When electrons in the conduction band of La4Ge3 (space group I-43d) is calculated with HSE06 + SOC, the thermoelectric power at 300 K and a carrier density of 1e+18 cm⁻³ is -27 μV K⁻¹, the thermoelectric power at 300 K and a carrier density of 1e+19 cm⁻³ is -47 μV K⁻¹, the thermoelectric power at 300 K and a carrier density of 1e+20 cm⁻³ is -75 μV K⁻¹ and the thermoelectric power at 300 K and a carrier density of 1e+21 cm⁻³ is -54 μV K⁻¹.
We ran r²SCAN + SOC on electrons in the conduction band of BaSr2Te3 (space group P-3m1) and found that its thermoelectric power at 300 K and a carrier density of 1e+18 cm⁻³ is -486 μV K⁻¹, its thermoelectric power at 300 K and a carrier density of 1e+19 cm⁻³ is -291 μV K⁻¹, its thermoelectric power at 300 K and a carrier density of 1e+20 cm⁻³ is -118 μV K⁻¹ and its thermoelectric power at 300 K and a carrier density of 1e+21 cm⁻³ is -28 μV K⁻¹.
When electrons in the conduction band of Ba2Sr(PO4)2 (space group R-3m) is calculated with HSE06 + SOC, the thermoelectric power at 300 K and a carrier density of 1e+18 cm⁻³ is -620 μV K⁻¹, the thermoelectric power at 300 K and a carrier density of 1e+19 cm⁻³ is -421 μV K⁻¹, the thermoelectric power at 300 K and a carrier density of 1e+20 cm⁻³ is -226 μV K⁻¹ and the thermoelectric power at 300 K and a carrier density of 1e+21 cm⁻³ is -65 μV K⁻¹.
When electrons in the conduction band of CaPtTeO6 (space group P312) is calculated with HSE06 + SOC, the thermoelectric power at 300 K and a carrier density of 1e+18 cm⁻³ is -629 μV K⁻¹, the thermoelectric power at 300 K and a carrier density of 1e+19 cm⁻³ is -432 μV K⁻¹, the thermoelectric power at 300 K and a carrier density of 1e+20 cm⁻³ is -243 μV K⁻¹ and the thermoelectric power at 300 K and a carrier density of 1e+21 cm⁻³ is -106 μV K⁻¹.
We ran HSE06 + SOC on electrons in the conduction band of stannite CuZn2InSe4 and found that its thermoelectric power at 300 K and a carrier density of 1e+18 cm⁻³ is -226 μV K⁻¹, its thermoelectric power at 300 K and a carrier density of 1e+19 cm⁻³ is -78 μV K⁻¹ and its thermoelectric power at 300 K and a carrier density of 1e+20 cm⁻³ is -22 μV K⁻¹.
We ran r²SCAN + SOC on p-type transport in Sr3InRhO6 (space group R-3c) and found that its thermoelectric power at 300 K and a carrier density of 1e+18 cm⁻³ is 746 μV K⁻¹, its thermoelectric power at 300 K and a carrier density of 1e+19 cm⁻³ is 548 μV K⁻¹, its thermoelectric power at 300 K and a carrier density of 1e+20 cm⁻³ is 350 μV K⁻¹ and its thermoelectric power at 300 K and a carrier density of 1e+21 cm⁻³ is 154 μV K⁻¹.
When electrons in the conduction band of CuInTeS (space group R3m) is calculated with r²SCAN + SOC (remark: The undoped crystal's own electrons and holes change the coefficient by 10 μV/K or more up to 10²⁰ per cm³ at 300 K, up to 10²¹ at 600 K and up to 10²¹ at 900 K, and the second set's often at heavier doping and lower temperature too. Those values hang on the overlap, and on giving electrons and holes the same relaxation time. r2SCAN can close a real gap. HSE06 gives these bands no gap), the thermoelectric power at 300 K and a carrier density of 1e+18 cm⁻³ is -13 μV K⁻¹, the thermoelectric power at 300 K and a carrier density of 1e+19 cm⁻³ is -13 μV K⁻¹, the thermoelectric power at 300 K and a carrier density of 1e+20 cm⁻³ is -14 μV K⁻¹ and the thermoelectric power at 300 K and a carrier density of 1e+21 cm⁻³ is -35 μV K⁻¹.
We ran r²SCAN + SOC on p-type transport in Se2S (space group C2) and found that its thermoelectric power at 300 K and a carrier density of 1e+18 cm⁻³ is 610 μV K⁻¹, its thermoelectric power at 300 K and a carrier density of 1e+19 cm⁻³ is 412 μV K⁻¹, its thermoelectric power at 300 K and a carrier density of 1e+20 cm⁻³ is 218 μV K⁻¹ and its thermoelectric power at 300 K and a carrier density of 1e+21 cm⁻³ is 62 μV K⁻¹.
When electrons in the conduction band of MgMoO4 (space group I41/amd) is calculated with r²SCAN + SOC, the thermoelectric power at 300 K and a carrier density of 1e+18 cm⁻³ is -564 μV K⁻¹, the thermoelectric power at 300 K and a carrier density of 1e+19 cm⁻³ is -367 μV K⁻¹, the thermoelectric power at 300 K and a carrier density of 1e+20 cm⁻³ is -183 μV K⁻¹ and the thermoelectric power at 300 K and a carrier density of 1e+21 cm⁻³ is -86 μV K⁻¹.
We ran HSE06 + SOC on electrons in the conduction band of ordered InSe0.75S0.25 (space group P63mc) and found that its thermoelectric power at 300 K and a carrier density of 1e+18 cm⁻³ is -255 μV K⁻¹, its thermoelectric power at 300 K and a carrier density of 1e+19 cm⁻³ is -97 μV K⁻¹ and its thermoelectric power at 300 K and a carrier density of 1e+20 cm⁻³ is -22 μV K⁻¹.
When electrons in the conduction band of LaAlO3 (space group I4/mcm) is calculated with HSE06 + SOC, the thermoelectric power at 300 K and a carrier density of 1e+18 cm⁻³ is -400 μV K⁻¹, the thermoelectric power at 300 K and a carrier density of 1e+19 cm⁻³ is -210 μV K⁻¹ and the thermoelectric power at 300 K and a carrier density of 1e+20 cm⁻³ is -65 μV K⁻¹.
We ran r²SCAN + SOC on p-type transport in Ca3Ir(CN)3 (space group P63/m) (remark: The undoped crystal's own electrons and holes change the coefficient by 10 μV/K or more up to 10¹⁸ per cm³ at 600 K and up to 10¹⁹ at 900 K, and the second set's often at heavier doping and lower temperature too. Those values, of which some even have their sign reversed, hang on the gap, and on giving electrons and holes the same relaxation time. r2SCAN usually makes a gap too narrow. HSE06 gives these bands a gap of 1.43 eV) and found that its thermoelectric power at 300 K and a carrier density of 1e+18 cm⁻³ is 771 μV K⁻¹, its thermoelectric power at 300 K and a carrier density of 1e+19 cm⁻³ is 572 μV K⁻¹, its thermoelectric power at 300 K and a carrier density of 1e+20 cm⁻³ is 374 μV K⁻¹ and its thermoelectric power at 300 K and a carrier density of 1e+21 cm⁻³ is 177 μV K⁻¹.
We ran HSE06 + SOC on electrons in the conduction band of CdC2O2N2H6I2 (space group P-1) and found that its thermoelectric power at 300 K and a carrier density of 1e+18 cm⁻³ is -613 μV K⁻¹, its thermoelectric power at 300 K and a carrier density of 1e+19 cm⁻³ is -415 μV K⁻¹, its thermoelectric power at 300 K and a carrier density of 1e+20 cm⁻³ is -221 μV K⁻¹ and its thermoelectric power at 300 K and a carrier density of 1e+21 cm⁻³ is -61 μV K⁻¹.
When p-type transport in Ca6Se5S (space group C2/m) is calculated with r²SCAN + SOC, the thermoelectric power at 300 K and a carrier density of 1e+18 cm⁻³ is 490 μV K⁻¹, the thermoelectric power at 300 K and a carrier density of 1e+19 cm⁻³ is 295 μV K⁻¹, the thermoelectric power at 300 K and a carrier density of 1e+20 cm⁻³ is 122 μV K⁻¹ and the thermoelectric power at 300 K and a carrier density of 1e+21 cm⁻³ is 36 μV K⁻¹.
When holes in Ag2MgSiS4 (space group I-42m) is calculated with HSE06 + SOC, the thermoelectric power at 300 K and a carrier density of 1e+18 cm⁻³ is 610 μV K⁻¹, the thermoelectric power at 300 K and a carrier density of 1e+19 cm⁻³ is 411 μV K⁻¹, the thermoelectric power at 300 K and a carrier density of 1e+20 cm⁻³ is 216 μV K⁻¹ and the thermoelectric power at 300 K and a carrier density of 1e+21 cm⁻³ is 82 μV K⁻¹.
When holes in SrMoO4 (space group Cmcm) is calculated with HSE06 + SOC, the thermoelectric power at 300 K and a carrier density of 1e+18 cm⁻³ is 708 μV K⁻¹, the thermoelectric power at 300 K and a carrier density of 1e+19 cm⁻³ is 510 μV K⁻¹, the thermoelectric power at 300 K and a carrier density of 1e+20 cm⁻³ is 315 μV K⁻¹ and the thermoelectric power at 300 K and a carrier density of 1e+21 cm⁻³ is 146 μV K⁻¹.